Calculated properties

| Compound | Symmetry | Case | Theory | Result |
|---|---|---|---|---|
| KAgTe | Pnma | neutral tellurium vacancy, Te-rich | r²SCAN+rVV10 | formation enthalpy 3.37 eV |
| Mg$_2$ZnAsN | P4/mmm | - | r²SCAN shifted to the HSE06 gap | real part of the refractive index at 589 nm with the electric field perpendicular to c 3.64; refractive index for 589 nm light polarised parallel to the c-axis 3.50 |